Computed values

1. AlLa in #63: DFT-PBE cell volume 235.8 Å³, number of atoms in the cell 8, volume per atom 29.48 Å³
2. SnCo2Zr2 in #65: SOGGA cell volume 168.5 Å³, number of formula units Z 2
3. Cu2BeGeTe4 in #82: DFT-HSE06 cell volume 410.3 Å³, number of formula units Z 2
4. GaPd in #221: AM05 cell volume 28.62 Å³, number of atoms in the cell 2, volume per atom 14.31 Å³
5. GaAlN2 in #115: PET-MAD-S 1.6 (machine-learned potential) cell volume 87.25 Å³, number of atoms in the cell 8
6. Hg6SSe5 in #8: DFT-PBE cell volume 724.9 Å³, number of atoms in the cell 24
7. AgNa2F3 in #71: r2SCAN+SOC cell volume 158.0 Å³, number of formula units Z 2
8. IrRuGe in P-62m: DFT-HSE06 cell volume (9 atoms) 129.4 Å³
9. MgVN2 in P63/mmc: DFT-r2SCAN cell volume 72.80 Å³, number of atoms in the cell 8, volume per atom 9.100 Å³
10. cubic barium metastannate: DFT-PBEsol cell volume 70.18 Å³, number of atoms in the cell 5
11. ZrMnO2Br2 in #25: rev-vdW-DF2 cell volume (Z = 1) 123.5 Å³
12. Co6TaAl in #123: SevenNet-l3i5 (machine-learned potential) cell volume (Z = 1) 94.21 Å³
13. AlPtMo in #65: HISS+SOC (remark: doubtful: it relaxed to a cell whose proportions differ from the given one's by over 8%) cell volume 178.4 Å³, number of formula units Z 4
14. Y4BiSbS4 in P4/mmm: DFT-PBEsol cell volume (10 atoms) 260.9 Å³, volume per atom 26.09 Å³
15. InGa2Y3N6 in #12: DFT-PBEsol cell volume (24 atoms) 304.0 Å³, volume per atom 12.67 Å³
16. ZnBa in #221: DFT-r2SCAN cell volume 67.63 Å³, number of formula units Z 1
17. ZnMg3S4 in #123: DFT-PBEsol cell volume 135.7 Å³, number of formula units Z 1
18. Ag3Pt in #139: PET-OMat-S (machine-learned potential) cell volume (Z = 2) 136.5 Å³
19. Sn2HfSiO8 in C2: MACE-MPA-0+D3(BJ) (machine-learned potential) cell volume 462.8 Å³, number of formula units Z 2
20. Cd2SbCl in R-3m: PET-OMat-S (machine-learned potential) cell volume (hexagonal axes) 336.0 Å³, number of atoms in the cell 12
21. HfMg2S4 in #62: DFT-r2SCAN cell volume 612.1 Å³, number of formula units Z 4
22. LaFCl2 in #160: vdW-DF2 cell volume (hexagonal axes) 303.8 Å³, number of formula units Z 3, volume per atom 25.31 Å³
23. Os6Sc6Ge3SiB2 in #174: DFT-r2SCAN cell volume (18 atoms) 264.8 Å³
24. Bi2Pb5S8 in #12: DFT-r2SCAN cell volume (60 atoms) 1608 Å³